Formula & Symmetry & Method & Result \\
\hline
Y4SiSe3 & Pm-3m & DFT (r2SCAN) & interband ε2 (3 eV) 6.5; interband ε2 (5 eV) 6.9 \\
actinium plutonium nitride Ac₂PuN₄ & No. 139 & DFT (r2SCAN) & interband ε2 (3 eV) 5.9; interband ε2 (5 eV) 11 \\
Sr-La-Al compound SrLa₄Al₅ & No. 123 & DFT (r2SCAN) & interband ε2 (3 eV) 10; interband ε2 (5 eV) 4.4 \\
Hf-Pd-Zn compound Hf₈Pd₃Zn & No. 123 & DFT (r2SCAN) & interband ε2 (3 eV) 17; interband ε2 (5 eV) 11 \\
lithium lanthanum rhodium boride Li₂La₂Rh₄B & No. 139 & DFT (r2SCAN) & interband ε2 (0.5 eV) 15; interband ε2 (0.75 eV) 19; interband ε2 (1 eV) 29; interband ε2 (1.25 eV) 26; interband ε2 (1.5 eV) 18; interband ε2 (2 eV) 19 \\
zirconium nickel carbide Zr₃NiC & No. 63 & DFT (r2SCAN) & interband ε2 (3 eV) 11; interband ε2 (5 eV) 9.6 \\
Ag₄Sr₂Sb₃As & No. 115 & r2SCAN+rVV10 & interband ε2 (0.5 eV) 37; interband ε2 (0.75 eV) 28; interband ε2 (1 eV) 12; interband ε2 (1.25 eV) 7.5; interband ε2 (1.5 eV) 5.3; interband ε2 (2 eV) 6.9 \\
calcium thallium nitride Ca₂TlN & No. 63 & DFT (r2SCAN) & interband ε2 (0.5 eV) 51; interband ε2 (0.75 eV) 15; interband ε2 (1 eV) 6.3; interband ε2 (1.25 eV) 5.5; interband ε2 (1.5 eV) 8.0; interband ε2 (2 eV) 8.1 \\
Ca-Zn-In compound Ca₂Zn₃In & No. 8 & DFT (r2SCAN) & interband ε2 (0.5 eV) 52; interband ε2 (0.75 eV) 43; interband ε2 (1 eV) 43; interband ε2 (1.25 eV) 28; interband ε2 (1.5 eV) 28; interband ε2 (2 eV) 22 \\
palladium copper antimonide Pd₃CuSb₈ & No. 148 & DFT (r2SCAN) & interband ε2 (3 eV) 17; interband ε2 (5 eV) 5.0 \\
lanthanum copper tin antimonide LaCu₂SnSb & No. 129 & DFT (r2SCAN) & interband ε2 (3 eV) 16; interband ε2 (5 eV) 8.5 \\
Cr5N6 & P63/mcm & DFT (r2SCAN) & interband ε2 (3 eV) 13; interband ε2 (5 eV) 13 \\